Simulation summary

| formula | symmetry | method | result |
|---|---|---|---|
| HfPtAu2 | Pmmn, no. 59 | r2SCAN | ω_p 4.24 eV; root-mean-square Fermi velocity 5.58 ×10⁵ m/s; bulk resistivity × electron mean free path 17.8 ×10⁻¹⁶ Ω m²; smallest principal plasma frequency 3.64 eV; maximum plasma frequency 4.81 eV; product of bulk resistivity and mean free path (ρ_0λ) along the optimal axis 14.0 ×10⁻¹⁶ Ω m² |
| TlMgMnCl5 | C2/c, no. 15 | r2SCAN+U+rVV10 | shortest Mn–Cl bond length 2.36 Å; shortest Mg–Cl bond length 2.42 Å; shortest Tl–Cl bond length 3.11 Å |